Computed values

Q: What does DFT-r2SCAN give for the Heusler AlZrCo2 (111) surface (outermost layer half a layer of Zr, subsurface Co)?
A: The specific surface energy is 2.6 J m-2.

Task: estimate the DFT-r2SCAN result for the AlGa2AsTe3 (11-1) surface in Cm.
Answer: specific surface energy 0.3 J m-2

Q: What does DFT-r2SCAN give for the ordered Sr0.5Ca0.5Zn (010) surface in Pmc21?
A: The specific surface energy is 0.6 J m-2.

Task: estimate the N12 result for the (110) surface of In2PSb in Amm2 (3.6 Å film) (remark: doubtful: it includes the strain energy of another functional's geometry).
Answer: specific surface energy 0.2 J m-2

Task: estimate the DFT-r2SCAN result for a (10-14) slab of Hf2NbC (hafnium niobium carbide) in R-3m.
Answer: specific surface energy 1.7 J m-2

Task: estimate the DFT-r2SCAN result for the intermetallic Sc5Fe (110) surface in C2/m (12.2 Å thick layer).
Answer: specific surface energy 1.6 J m-2

Q: What does DFT-r2SCAN give for a (112) slab of Hf3Si (hafnium silicide) in I4/mmm (outermost layer Hf3Si, subsurface Hf3Si)?
A: The specific surface energy is 1.8 J m-2.

Q: What does r2SCAN+U give for a (001) slab of La4Cr4O11 (lanthanum chromium oxide) in P2/c (remark: may be polar)?
A: The specific surface energy is 1.5 J m-2.

Task: estimate the DFT (LDA) result for the (100) surface of Ca2Au2Zn in P4/mbm (11.0 Å film) (remark: doubtful: it includes the strain energy of another functional's geometry).
Answer: specific surface energy 0.9 J m-2

Task: estimate the DFT-r2SCAN result for a (102) slab of Sc6Co2H (scandium cobalt hydride) in P21/c (without spin polarization).
Answer: specific surface energy 1.3 J m-2

Task: estimate the DFT-r2SCAN result for the (001) surface of La4Al3O10 in I4/mmm.
Answer: specific surface energy 0.9 J m-2

Q: What does r2SCAN+rVV10 give for the C8O15S (10-14) surface in R3?
A: The specific surface energy is 0.1 J m-2.